Q: What does DFT (r2SCAN) give for Ba2Pd3Sn4Bi (space group P-4m2)?
A: The states at the Fermi level per eV per atom of its element (Ba 5d) is 0.46, the states at the Fermi level per eV per atom of its element (Pd 4d) is 0.23, the states at the Fermi level per eV per atom of its element (Sn 5s) is 0.061, the states at the Fermi level per eV per atom of its element (Sn 5p) is 0.50, the states at the Fermi level per eV per atom of its element (Bi 6s) is 0.055 and the states at the Fermi level per eV per atom of its element (Bi 6p) is 0.23.

Task: estimate the DFT (r2SCAN) result for Hf5CuSn3 (space group P63/mcm).
Answer: states at the Fermi level per eV per atom of its element (Hf 5d) 1.14, states at the Fermi level per eV per atom of its element (Cu 3d) 0.12, states at the Fermi level per eV per atom of its element (Sn 5s) 0.016 and states at the Fermi level per eV per atom of its element (Sn 5p) 0.12

Q: What does DFT (r2SCAN) give for Zr₂NbAl₂ (space group #127)?
A: The states at the Fermi level per eV per atom of its element (Zr 4d) is 0.89, the states at the Fermi level per eV per atom of its element (Nb 4d) is 1.53 and the states at the Fermi level per eV per atom of its element (Al 3p) is 0.18.

Q: What does DFT (r2SCAN) give for NiCu (space group #166)?
A: The states at the Fermi level per eV per atom of its element (Ni 3d) is 1.60 and the states at the Fermi level per eV per atom of its element (Cu 3d) is 0.15.

Q: What does DFT (r2SCAN) give for Pt₃Al₂ (space group #139)?
A: The states at the Fermi level per eV per atom of its element (Pt 5d) is 0.28 and the states at the Fermi level per eV per atom of its element (Al 3p) is 0.21.

Q: What does DFT (r2SCAN) give for Zr₅Co₂Ge (space group #140)?
A: The states at the Fermi level per eV per atom of its element (Zr 4d) is 1.05, the states at the Fermi level per eV per atom of its element (Co 3d) is 0.81, the states at the Fermi level per eV per atom of its element (Ge 4s) is 0.016 and the states at the Fermi level per eV per atom of its element (Ge 4p) is 0.15.

Q: What does DFT (r2SCAN) give for La₃Ni₂PdSn₃ (space group #189)?
A: The states at the Fermi level per eV per atom of its element (La 5d) is 0.37, the states at the Fermi level per eV per atom of its element (La 4f) is 0.031, the states at the Fermi level per eV per atom of its element (Ni 3d) is 0.22, the states at the Fermi level per eV per atom of its element (Pd 4d) is 0.11, the states at the Fermi level per eV per atom of its element (Sn 5s) is 0.021 and the states at the Fermi level per eV per atom of its element (Sn 5p) is 0.16.

Task: estimate the DFT (r2SCAN) result for YbAl₃ (space group #221).
Answer: states at the Fermi level per eV per atom of its element (Yb 5d) 0.45, states at the Fermi level per eV per atom of its element (Yb 4f) 0.72 and states at the Fermi level per eV per atom of its element (Al 3p) 0.19

Task: estimate the DFT (r2SCAN) result for La₆Mg₄Pd₁₃ (space group #229).
Answer: states at the Fermi level per eV per atom of its element (La 5d) 0.56, states at the Fermi level per eV per atom of its element (La 4f) 0.047 and states at the Fermi level per eV per atom of its element (Pd 4d) 0.086

Task: estimate the r2SCAN+rVV10 result for BaLa₅Se₈ (space group #82).
Answer: states at the Fermi level per eV per atom of its element (Ba 5d) 0.39, states at the Fermi level per eV per atom of its element (La 5d) 1.13, states at the Fermi level per eV per atom of its element (La 4f) 0.40 and states at the Fermi level per eV per atom of its element (Se 4p) 0.068

Q: What does DFT (r2SCAN) give for MgIn₆Ga₂ (space group #71)?
A: The states at the Fermi level per eV per atom of its element (In 5s) is 0.091, the states at the Fermi level per eV per atom of its element (In 5p) is 0.31, the states at the Fermi level per eV per atom of its element (Ga 4s) is 0.067 and the states at the Fermi level per eV per atom of its element (Ga 4p) is 0.28.

Q: What does DFT (r2SCAN) give for BaCa₃Zn₄ (space group #123)?
A: The states at the Fermi level per eV per atom of its element (Ba 5d) is 1.04, the states at the Fermi level per eV per atom of its element (Ca 3d) is 0.63 and the states at the Fermi level per eV per atom of its element (Zn 3d) is 0.005.

Task: estimate the DFT (r2SCAN) result for Mg2InGa (space group Fm-3m).
Answer: states at the Fermi level per eV per atom of its element (In 5s) 0.058, states at the Fermi level per eV per atom of its element (In 5p) 0.37, states at the Fermi level per eV per atom of its element (Ga 4s) 0.10 and states at the Fermi level per eV per atom of its element (Ga 4p) 0.27

Task: estimate the DFT (r2SCAN) result for LaRuRh₂B (space group #123).
Answer: states at the Fermi level per eV per atom of its element (La 5d) 0.14, states at the Fermi level per eV per atom of its element (La 4f) 0.017, states at the Fermi level per eV per atom of its element (Ru 4d) 1.11, states at the Fermi level per eV per atom of its element (Rh 4d) 0.94 and states at the Fermi level per eV per atom of its element (B 2p) 0.065

Task: estimate the DFT (r2SCAN) result for Y₃Mg₃CuAgAl (space group #174).
Answer: states at the Fermi level per eV per atom of its element (Y 4d) 1.32, states at the Fermi level per eV per atom of its element (Cu 3d) 0.070, states at the Fermi level per eV per atom of its element (Ag 4d) 0.049 and states at the Fermi level per eV per atom of its element (Al 3p) 0.57

Q: What does DFT (r2SCAN) give for MoPd3Cu2 (space group P4/mmm)?
A: The states at the Fermi level per eV per atom of its element (Mo 4d) is 1.26, the states at the Fermi level per eV per atom of its element (Pd 4d) is 0.40 and the states at the Fermi level per eV per atom of its element (Cu 3d) is 0.23.

Task: estimate the DFT (r2SCAN) result for Ba₃RhAu₂ (space group #62).
Answer: states at the Fermi level per eV per atom of its element (Ba 5d) 0.59, states at the Fermi level per eV per atom of its element (Rh 4d) 0.44 and states at the Fermi level per eV per atom of its element (Au 5d) 0.048

Q: What does DFT (r2SCAN) give for La₂IrAu₃Al₄ (space group #115)?
A: The states at the Fermi level per eV per atom of its element (La 5d) is 0.86, the states at the Fermi level per eV per atom of its element (La 4f) is 0.074, the states at the Fermi level per eV per atom of its element (Ir 5d) is 0.66, the states at the Fermi level per eV per atom of its element (Au 5d) is 0.10 and the states at the Fermi level per eV per atom of its element (Al 3p) is 0.43.

Q: What does DFT (r2SCAN) give for La₂PtAl₃ (space group #166)?
A: The states at the Fermi level per eV per atom of its element (La 5d) is 0.61, the states at the Fermi level per eV per atom of its element (La 4f) is 0.084, the states at the Fermi level per eV per atom of its element (Pt 5d) is 0.26 and the states at the Fermi level per eV per atom of its element (Al 3p) is 0.24.

Task: estimate the DFT (r2SCAN) result for Ni₅ZnSe (space group #123).
Answer: states at the Fermi level per eV per atom of its element (Ni 3d) 0.37, states at the Fermi level per eV per atom of its element (Zn 3d) 0.004 and states at the Fermi level per eV per atom of its element (Se 4p) 0.12

Task: estimate the r2SCAN+rVV10 result for Cs₂IrI₂Cl₄ (space group #139).
Answer: states at the Fermi level per eV per atom of its element (Ir 5d) 2.16, states at the Fermi level per eV per atom of its element (I 5p) 0.81 and states at the Fermi level per eV per atom of its element (Cl 3p) 0.18

Task: estimate the DFT (r2SCAN) result for HfFe₄Al₈ (space group #139).
Answer: states at the Fermi level per eV per atom of its element (Hf 5d) 0.66, states at the Fermi level per eV per atom of its element (Fe 3d) 0.72 and states at the Fermi level per eV per atom of its element (Al 3p) 0.15

Q: What does DFT (r2SCAN) give for Zr₅Ge₂As (space group #140)?
A: The states at the Fermi level per eV per atom of its element (Zr 4d) is 0.93, the states at the Fermi level per eV per atom of its element (Ge 4s) is 0.014, the states at the Fermi level per eV per atom of its element (Ge 4p) is 0.17, the states at the Fermi level per eV per atom of its element (As 4s) is 0.019 and the states at the Fermi level per eV per atom of its element (As 4p) is 0.059.

Q: What does DFT (r2SCAN) give for Y₃Fe₈Al (space group #160)?
A: The states at the Fermi level per eV per atom of its element (Y 4d) is 0.44, the states at the Fermi level per eV per atom of its element (Fe 3d) is 0.59 and the states at the Fermi level per eV per atom of its element (Al 3p) is 0.38.

Q: What does DFT (r2SCAN) give for TiAu₆In₂ (space group #12)?
A: The states at the Fermi level per eV per atom of its element (Ti 3d) is 1.32, the states at the Fermi level per eV per atom of its element (Au 5d) is 0.090, the states at the Fermi level per eV per atom of its element (In 5s) is 0.11 and the states at the Fermi level per eV per atom of its element (In 5p) is 0.32.

Task: estimate the DFT (r2SCAN) result for MoNi12Ge3 (space group P4/mmm).
Answer: states at the Fermi level per eV per atom of its element (Mo 4d) 2.01, states at the Fermi level per eV per atom of its element (Ni 3d) 0.50, states at the Fermi level per eV per atom of its element (Ge 4s) 0.012 and states at the Fermi level per eV per atom of its element (Ge 4p) 0.26

Task: estimate the DFT (r2SCAN) result for ZrMoN (space group #129).
Answer: states at the Fermi level per eV per atom of its element (Zr 4d) 0.37, states at the Fermi level per eV per atom of its element (Mo 4d) 0.61 and states at the Fermi level per eV per atom of its element (N 2p) 0.11

Task: estimate the DFT (r2SCAN) result for Ni₉Zn₂Ge (space group #123).
Answer: states at the Fermi level per eV per atom of its element (Ni 3d) 0.65, states at the Fermi level per eV per atom of its element (Zn 3d) 0.021, states at the Fermi level per eV per atom of its element (Ge 4s) 0.069 and states at the Fermi level per eV per atom of its element (Ge 4p) 0.18

Q: What does DFT (r2SCAN) give for La2Rh4SnSb3 (space group P-4m2)?
A: The states at the Fermi level per eV per atom of its element (Sb 5p) is 0.32.

Task: estimate the DFT (r2SCAN) result for Ca₂GaGe₃ (space group #69).
Answer: states at the Fermi level per eV per atom of its element (Ca 3d) 0.28, states at the Fermi level per eV per atom of its element (Ga 4s) 0.079, states at the Fermi level per eV per atom of its element (Ga 4p) 0.30, states at the Fermi level per eV per atom of its element (Ge 4s) 0.088 and states at the Fermi level per eV per atom of its element (Ge 4p) 0.26

Q: What does DFT (r2SCAN) give for Ba₂In₄GaAl₃ (space group #115)?
A: The states at the Fermi level per eV per atom of its element (Ba 5d) is 0.20, the states at the Fermi level per eV per atom of its element (In 5s) is 0.043, the states at the Fermi level per eV per atom of its element (In 5p) is 0.20, the states at the Fermi level per eV per atom of its element (Ga 4s) is 0.090, the states at the Fermi level per eV per atom of its element (Ga 4p) is 0.23 and the states at the Fermi level per eV per atom of its element (Al 3p) is 0.21.

Q: What does DFT (r2SCAN) give for LaZn₂ (space group #74)?
A: The states at the Fermi level per eV per atom of its element (La 5d) is 1.50, the states at the Fermi level per eV per atom of its element (La 4f) is 0.16 and the states at the Fermi level per eV per atom of its element (Zn 3d) is 0.013.